Simulation summary

H1 Mo1 O3 in Cmc2$_{1}$
functional: rev-vdW-DF2
theoretical energy gap: 0.24 eV

defect chalcopyrite ZnGa$_{2}$S$_{4}$ in I$\bar{4}$
functional: LDA
theoretical minimum direct energy gap: 2.252 eV

Cu2HgSe2 in P-4m2
functional: r²SCAN+rVV10
ΔH$_{f}$: -0.09 eV atom⁻¹

Al3 Fe1 O12 Sc4 in P$\bar{6}$m2
functional: r²SCAN+U
mass density: 3.99 g/cm3
decomposition energy (negative if stable): 29 meV per atom

Ge1 Na1 Rh1 in P4/nmm, element: Rh
functional: PBEsol, harmonic
one-dimensional root mean square displacement of rhodium atoms at 298 K (PBEsol): 0.083 angstrom

Br4 Cl4 Pb1 Sc2 in C2/m
functional: r²SCAN, of the electrons alone, at long wavelengths
double refraction: 0.277
refraction index: 1.950

tetragonal TlInSe2 in I4/mcm
functional: r²SCAN+rVV10
ΔH$_{f}$: -0.67 eV atom⁻¹

fergusonite LuNbO$_{4}$
functional: GGA-PBE
ΔH$_{f}$: -3.12 eV atom⁻¹

PtHf2N2I4 in C2/m
functional: HSE
theoretical energy gap: 1.67 eV

ordered Sb$_{2}$Se$_{0.5}$Te$_{2.5}$ in C2/m, 2D sheet, 2 layers
functional: PBE+D3(BJ)
cleaving energy: 0.46 J m⁻²

Hg1 Pb2 Pt2 Y2 in P$\bar{4}$m2
functional: r²SCAN
mass density: 11.92 g/cm3
decomposition energy (negative if stable): 86 meV per atom
atomisation energy per atom: 4.41 eV atom⁻¹
Fermi-level density of states: 0.46 per eV per atom

Fe1 Li1 Rb1 Te2 in I$\bar{4}$m2
functional: r²SCAN
theoretical energy gap: 0.58 eV